We ran DFT-HSE06 on Ga2MgZr in P4/mmm and found that its cell volume (4 atoms) is 71.62 Å³. When H3Mg3N in Pm-3m is calculated with DFT-PBE, the cell volume (7 atoms) is 75.27 Å³. We ran PET-OMat-S (machine-learned potential) on Pt2Si3V in Pmc21 and found that its cell volume (12 atoms) is 174.6 Å³. We ran DFT-PBEsol on MgO2Zn in C2/m and found that its cell volume is 229.1 Å³ and its number of formula units Z is 6. When Ag9CuIn2Sn4 in Cm is calculated with DFT-PBEsol, the cell volume (Z = 2) is 606.5 Å³ and the volume per atom is 18.95 Å³. We ran PET-OMat-S (machine-learned potential) on Ba2P3Pd3 in Immm and found that its cell volume (Z = 4) is 676.1 Å³. We ran DFT-PBE on Ga2NP in P-4m2 and found that its cell volume is 63.84 Å³ and its number of formula units Z is 1. We ran r2SCAN+rVV10 on HgCd7Te8 in F-43m and found that its cell volume is 2216 Å³ and its number of formula units Z is 4. We ran AM05 on BaSe3Ti in P4mm and found that its cell volume (5 atoms) is 128.3 Å³. We ran DFT-PBE on Nb2O8Pb3 in C2 and found that its cell volume (Z = 2) is 448.9 Å³. We ran rMS-RPBEl on CaPt2Y in Fm-3m and found that its cell volume is 338.4 Å³ and its number of formula units Z is 4. When Al2Bi3Cd3GaTe3 in Cm is calculated with HISS, the cell volume is 790.9 Å³ and the number of formula units Z is 2.